| formula | space group | case | method | average frequency-normalised phonon broadening at 300 K from r2SCAN+U Boltzmann transport calculations [%] | proportion of κ_lat due to intermode phonon tunnelling at 300 K (Boltzmann transport, r²SCAN+U) [%] |
|---|---|---|---|---|---|
| manganese tin oxide Mn2Sn3O8 | No. 186 | temperature: 300 | Boltzmann equation in r²SCAN+U | 1.53 | 4.89 |